Compound  Space group  Functional  Result
Pt2Rh4Ta  #1  DFT (r2SCAN)  states at the Fermi level 0.86 per eV per atom
lanthanum tantalum oxynitride  #26  DFT (r2SCAN)  gap slope with pressure -44.0 meV/GPa; calculated gap slope with log volume 7.46 eV; calculated least direct gap slope with log volume 8.69 eV; hydrostatic bulk modulus 170 GPa